r2SCAN gives W/GaSb (001) an interface energy of 1.77 J/m².
r2SCAN predicts that AuGa$_2$/AlGaN$_2$ (0001) has an interface energy of 1.21 J/m².
r2SCAN gives TiB/Ga$_2$AsSb (110) an interface energy of 1.36 J/m².
r2SCAN gives VB/α-Ga$_2$O$_3$ (0001) an interface energy of -0.27 J/m².
r2SCAN gives Ag$_3$Sb/diamond (001) an interface energy of 4.67 J/m².
r2SCAN predicts that YSb/InGaAs$_2$ (001) has an interface energy of -0.19 J/m².
r2SCAN predicts that Pt$_3$In/AlN (000$\bar{1}$) has an interface energy of 1.68 J/m².
r2SCAN predicts that CaAl$_2$/6H-SiC (0001) has an interface energy of 1.41 J/m².
r2SCAN gives Zr2Si on Si(111), with segregated Te an interface energy of 0.82 J/m².
r2SCAN predicts that Y$_5$Si$_3$/Si (111), with interfacial La has an interface energy of -0.01 J/m².
r2SCAN predicts that Nb$_3$Ir/diamond (110) has an interface energy of 3.77 J/m².
r2SCAN predicts that ScB$_2$/AlN (0001) has an interface energy of 1.60 J/m².